1. alpha-Pt<sub>2</sub>Si, under uniaxial strain of -2% in the [001] direction: PBEsol DOS within ~0.2 eV of E<sub>F</sub> 0.297 states/eV per atom, average v<sub>F</sub> 8.775 10⁵ m/s, direction-averaged ω<sub>p</sub> 6.983 eV, ab-plane unscreened plasma frequency 6.028 eV, c-axis Drude plasma frequency 8.581 eV, orientationally averaged ρλ figure of merit 10.78 10⁻¹⁶ Ω m²
2. Al1 In5 N6 [P3m1, No. 156]: r2SCAN softest optical mode frequency at q = 0 (negative if unstable) 50.67 1/cm
3. Ca1 La1 P1 S1 [R3m, No. 160], 600 K: r2SCAN+rVV10 wavenumber below which vibrational modes carry 50% of the heat current 68 1/cm, wavenumber below which vibrational modes carry 90% of the heat current 157 1/cm
4. B1 O5 V3 [P2<sub>1</sub>2<sub>1</sub>2, No. 18]: r2SCAN+U shifted to the HSE06 gap theoretical blueshift of the absorption onset from the bandgap 0.03 eV, direct-transition absorption onset at α = 10 × 10⁴ cm⁻¹ 1.31 eV, direct absorption coefficient at 589 nm 7.0 per μm, η<sub>max</sub> of an ideal 0.5 μm thick solar cell (direct transitions only) 31.6 %
5. a-S<sub>0.83</sub>Te<sub>0.09</sub>Ge<sub>0.08</sub>: r2SCAN+rVV10 (remark: a learned potential made the glass; its conductivities tend to be high) Cahill-Pohl minimum thermal conductivity at 300 K 0.31 W/m·K, high-temperature minimum thermal conductivity (Cahill model) 0.32 W/m·K, longitudinal sound velocity 2.52 km/s, transverse sound velocity 1.35 km/s
6. Ba1 S3 Se1 [P2<sub>1</sub>/m, No. 11]: r2SCAN+rVV10 energy above hull (E<sub>hull</sub>) 71 meV/atom, cohesive energy (E<sub>coh</sub>) 3.82 eV per atom, mass per unit volume 3.89 g/cm3
7. Cu2 S3 Si1(100) surface [Cmc2<sub>1</sub>, No. 36]: r2SCAN+rVV10 surface energy σ 0.42 J m⁻²
8. β-Ca2SiO4 [P21/c], Si vacancy: r2SCAN with HSE06 band edges (remark: further charges may be stable) no. of unpaired electrons for defect charge +2 0.00, no. of unpaired electrons for defect charge +1 1, no. of unpaired electrons for defect charge 0 0.00, no. of unpaired electrons for defect charge -2 0.00, no. of unpaired electrons for defect charge -3 1, no. of unpaired electrons for defect charge -4 0.00
9. Be1 Se2 Zn1 [P-4m2, No. 115], under uniaxial strain of +1% in the [001] direction: r2SCAN theoretical E<sub>g</sub> (direct) 2.978 eV
10. ordered Cd<sub>0.25</sub>Zn<sub>0.75</sub>Te [P-43m, No. 215], Li atom occupying a Zn lattice site: HSE06 transition level ε(−1/0) measured from the VBM 0.08 eV, transition level ε(−1/0) measured down from the CBM 1.96 eV
11. Ir5 Pt1 Ti2 [Pbam, No. 55]: r2SCAN minimum Ti–Ir interatomic distance 2.68 angstrom, closest Ir–Ir contact distance 2.71 angstrom, minimum Ir–Pt interatomic distance 2.73 angstrom
12. Br3 Cl1 Cs1 Cu2 Tl1 [P1, No. 1], -2.4% equibiaxial strain in (001): r2SCAN volume per atom 33.5 Å^3/atom
13. NaB<sub>6</sub>C<sub>6</sub>N<sub>12</sub>H<sub>30</sub>I [R-3, No. 148]: HSE06 theoretical E<sub>gap</sub> 5.35 eV
14. NaBeAs [P63/mmc]: HSE06 with spin–orbit coupling intrinsic Seebeck coefficient along the a axis at 900 K 215 μV/K
15. BaLa2MnS5 [I4/mcm], neutral La vacancy, La-rich: r2SCAN E<sub>f</sub> 7.87 eV
16. Co1 Mo1 P2 [Pnma, No. 62]: r2SCAN PDOS(E<sub>F</sub>) of molybdenum 4d orbitals per eV per atom of Mo 0.37, PDOS(E<sub>F</sub>) of cobalt 3d orbitals per eV per atom of Co 0.35, PDOS(E<sub>F</sub>) of phosphorus 3p orbitals per eV per atom of P 0.090